- ZrPt2Zn2 in P21/m: r2SCAN meta-GGA energy above hull (E_hull) 26 meV/atom, E_coh 4.79 eV/atom, total density of states (TDOS) at E_F 0.33 per eV per atom, bare linear specific-heat coefficient γ_b 3.95 mJ/(mol K²), ρ 12.83 g/cc, formation enthalpy with spin-orbit coupling -0.777 eV/atom
- orthorhombic CsK4I5 in Immm: r2SCAN+rVV10 C_V at 50 K 173 J/(mol K), C_V at 100 K 225 J/(mol K), C_V at 200 K 243 J/(mol K), C_V at 298 K 246 J/(mol K), C_V at 600 K 249 J/(mol K), C_V at 1000 K 249 J/(mol K)
- tetragonal HgInCl in I4/mmm: r2SCAN+rVV10 energy above hull (E_hull) 33 meV/atom, E_coh 2.21 eV/atom, total density of states (TDOS) at E_F 0.07 per eV per atom, bare linear specific-heat coefficient γ_b 0.48 mJ/(mol K²), ρ 7.07 g/cc, formation enthalpy with spin-orbit coupling -0.632 eV/atom
- monoclinic Sr2IrTaO6 in P21/c: r2SCAN, harmonic, at constant volume lattice specific heat at 298 K in the harmonic approximation (r2SCAN) 198 J/(mol K)
- trigonal Ni9GaGe2 in P-3m1: PBEsol+DMFT Sommerfeld coefficient γ 43.18 mJ/(mol K²)
- Sc2RuIr in P4/mmm: PET-OMAD-S (machine-learned potential) lowest optical phonon frequency at Γ (imaginary shown as negative) 127.0 cm-1, average linear thermal expansion coefficient at room temperature 8.964 ppm/K, linear thermal expansion coefficient perpendicular to the c axis at room temperature 8.973 ppm/K, CTE ∥ c at room temperature 8.948 ppm/K, Grüneisen parameter at room temperature 1.698, C_p at room temperature 94.16 J/(mol K)
- monoclinic Cu2V2Se3S3 in Pm: PBEsol+DMFT Sommerfeld coefficient γ 15.42 mJ/(mol K²)
- monoclinic AgCd2InS4 in Cm: r2SCAN+rVV10 vib. entropy (50 K) 61.6 J/(mol K), vib. entropy (100 K) 128.8 J/(mol K), vib. entropy (200 K) 231.2 J/(mol K), vib. entropy (298 K) 301.6 J/(mol K), vib. entropy (600 K) 436.0 J/(mol K), vib. entropy (1000 K) 536.8 J/(mol K)
- monoclinic Mg2Ag2Al in C2/c: r2SCAN meta-GGA energy above hull (E_hull) 46 meV/atom, E_coh 2.68 eV/atom, total density of states (TDOS) at E_F 0.26 per eV per atom, bare linear specific-heat coefficient γ_b 3.00 mJ/(mol K²), ρ 5.38 g/cc
- a-SiC0.562 (2.368 g/cc): r2SCAN+rVV10 (remark: a learned potential made the glass) vibrational entropy at room temperature 1.62 k_B per atom, zero-point vibrational energy 86.8 meV/atom
- monoclinic La5NbN6 in C2/m: r2SCAN meta-GGA energy above hull (E_hull) 53 meV/atom, E_coh 6.02 eV/atom, total density of states (TDOS) at E_F 0.24 per eV per atom, bare linear specific-heat coefficient γ_b 7.0 mJ/(mol K²), ρ 7.29 g/cc
- amorphous Ta76Co13W11: r2SCAN meta-GGA (remark: a learned potential made the glass) vibrational entropy at room temperature 4.74 k_B per atom, zero-point vibrational energy 24.5 meV/atom
- trigonal CaLaN in P3m1: r2SCAN+rVV10 energy above hull (E_hull) 106 meV/atom, E_coh 4.70 eV/atom, total density of states (TDOS) at E_F 0.65 per eV per atom, bare linear specific-heat coefficient γ_b 4.62 mJ/(mol K²), ρ 4.42 g/cc
- NaAuTe in P63/mmc: r2SCAN+rVV10 energy above hull (E_hull) 19 meV/atom, E_coh 3.05 eV/atom, total density of states (TDOS) at E_F 0.03 per eV per atom, bare linear specific-heat coefficient γ_b 0.21 mJ/(mol K²), ρ 7.48 g/cc, formation enthalpy with spin-orbit coupling -0.553 eV/atom
- orthorhombic La2Mg4PtAu in Amm2: r2SCAN meta-GGA energy above hull (E_hull) 1 meV/atom, E_coh 3.63 eV/atom, total density of states (TDOS) at E_F 0.50 per eV per atom, bare linear specific-heat coefficient γ_b 9.52 mJ/(mol K²), ρ 6.61 g/cc, formation enthalpy with spin-orbit coupling -0.653 eV/atom
- trigonal BaSi2 in P-3m1, under 0.5 GPa pressure: DFT (PBEsol) standard entropy at 298.15 K 95.25 J/(mol K)
- amorphous Si31Al23Sr23Zr23 oxynitride with 44% N: r2SCAN+rVV10 (remark: a learned potential made the glass) vibrational entropy at room temperature 2.06 k_B per atom, zero-point vibrational energy 83.0 meV/atom
- hexagonal Zr4InSnN2 in P-6m2: r2SCAN meta-GGA energy above hull (E_hull) 43 meV/atom, E_coh 5.97 eV/atom, total density of states (TDOS) at E_F 0.43 per eV per atom, bare linear specific-heat coefficient γ_b 8.08 mJ/(mol K²), ρ 7.48 g/cc, formation enthalpy with spin-orbit coupling -1.220 eV/atom
- orthorhombic La2Ni4RhB4 in Fmmm: PBEsol+DMFT Sommerfeld coefficient γ 16.66 mJ/(mol K²)
- Ga2BAs3 in P3m1: PET-OMAD-S (machine-learned potential) lowest optical phonon frequency at Γ (imaginary shown as negative) 54.06 cm-1, average linear thermal expansion coefficient at room temperature 6.335 ppm/K, linear thermal expansion coefficient perpendicular to the c axis at room temperature 6.362 ppm/K, CTE ∥ c at room temperature 6.281 ppm/K, Grüneisen parameter at room temperature 0.810, C_p at room temperature 132.66 J/(mol K)
- RuIrNi4Al2C in P4/mmm, +1.2% uniaxial strain along [110]: PBEsol+DMFT Sommerfeld coefficient γ 15.714 mJ/(mol K²)
- NiZnSn in P4/nmm: r2SCAN meta-GGA energy above hull (E_hull) 62 meV/atom, E_coh 3.26 eV/atom, total density of states (TDOS) at E_F 0.49 per eV per atom, bare linear specific-heat coefficient γ_b 3.51 mJ/(mol K²), ρ 8.22 g/cc, formation enthalpy with spin-orbit coupling -0.133 eV/atom
- UIrGe2 in Immm: r2SCAN meta-GGA energy above hull (E_hull) 0.0 meV/atom, E_coh 5.73 eV/atom, total density of states (TDOS) at E_F 0.60 per eV per atom, bare linear specific-heat coefficient γ_b 5.68 mJ/(mol K²), ρ 12.4 g/cc, formation enthalpy with spin-orbit coupling -0.640 eV/atom
- orthorhombic Y2Pt8P in Amm2: r2SCAN meta-GGA energy above hull (E_hull) 0.0 meV/atom, E_coh 6.14 eV/atom, total density of states (TDOS) at E_F 0.38 per eV per atom, bare linear specific-heat coefficient γ_b 9.8 mJ/(mol K²), ρ 14.94 g/cc, formation enthalpy with spin-orbit coupling -0.917 eV/atom